- Y₂Ta₄Co₃C₃ (No. 15): r2SCAN net spin moment 0.11 Bohr magnetons per atom
- Na₂SrPuO₄ (No. 10): r2SCAN E_form -2.66 eV/atom